Simulation summary

According to DFT (PBEsol), TiNbAl in No. 194 (sheared by +1.2% between the [112̄0] and [11̄00] axes) (remark: without LO-TO splitting) has a highest zone-center phonon of 361 cm⁻¹.
According to MACE-MPA-0+D3(BJ) (machine-learned potential), SrAl₂SnO₆ in No. 164 (remark: without LO-TO splitting) has a highest zone-center phonon of 898 cm⁻¹.